Computed values

| compound | space group | theory | result |
|---|---|---|---|
| PbAs2O6 | #162 | DFT-PBE | volume of the unit cell (9 atoms) 119.5 Å³ |
| molybdenum aluminum germanide (MoAlGe) | #153 | DFT-PBEsol | unit-cell volume (Z = 3) 132.9 Å³; volume per atom 14.76 Å³ |
| Hf6Al3CN2 | #12 | r²SCAN+D3(BJ) | conventional cell volume 377.7 Å³; number of atoms in the cell 24 |
| Pb2GeSi | #12 | LAK | conventional cell volume 530.1 Å³; number of atoms in the cell 16 |